[HSE06 hybrid DFT] ilmenite magnesium metastannate, temperature: 300: c-axis κl at T = 300 K obtained by solving the BTE at the HSE06 level = 12.43 W m-1 K-1 [measured: MgSnO3 (phase not stated): thermal conductivity = 0.0808 W/(cm K) (321.7 K, bulk density 5.18 g/cm3, water absorption 0.26%)]
[HSE06 hybrid DFT] Zn7O6S (space group R3, #146), temperature: 300: c-axis κl at T = 300 K obtained by solving the BTE at the HSE06 level = 22.30 W m-1 K-1
[HSE06 hybrid DFT] calcium pyrovanadate (space group P21/c, #14), temperature: 300: c-axis κl at T = 300 K obtained by solving the BTE at the HSE06 level = 1.98 W m-1 K-1
[HSE06 hybrid DFT] BeB2O4 (space group Pc, #7), temperature: 300: c-axis κl at T = 300 K obtained by solving the BTE at the HSE06 level = 155.27 W m-1 K-1
[HSE06 hybrid DFT] rutile hafnium dioxide (space group P42/mnm, #136), temperature: 300, grain: 20: c-axis κl at T = 300 K obtained by solving the BTE at the HSE06 level = 36.38 W m-1 K-1 [measured: HfO2 (monoclinic, P21/c): thermal conductivity = 1.14 W/(m K)]